Calculated properties

La4P3Se (Cmmm) / DFT-r2SCAN / phonon-limited electrical resistivity at room temperature in the lowest-resistivity direction 22.27 μΩ-cm
Na2BaO (P4/nmm), spin-orbit: if heavy / DFT-r2SCAN / phonon-limited electrical resistivity at room temperature in the lowest-resistivity direction 6.87 μΩ-cm / resistivity anisotropy ρ_max/ρ_min 22.72 / Ziman resistivity ρ_e-ph at T = 77 K (r²SCAN plus SOC correction, if any) 1.89 μΩ-cm / d ln ρ_e-ph/dT at room temperature (r2SCAN, SOC-corrected where applicable) 0.353 % per K / τ_Drude (300 K, r2SCAN, SOC-corrected where applicable) 35.2 fs / plasma frequency (r2SCAN, with any SOC correction) 3.71 eV